Calculated properties

Compound; Symmetry; Theory; Remark; Result
intermetallic MnPd₄Cu₄; I4/mmm; MACE-MPA-0 (machine-learned potential); -; "volume of the unit cell 249.5 Å³; number of formula units Z 2"
Ba2MgO3; Immm; r²SCAN; doubtful: two programs disagree under PBEsol; "volume of the unit cell 203.8 Å³; number of formula units Z 2; volume per atom 16.99 Å³"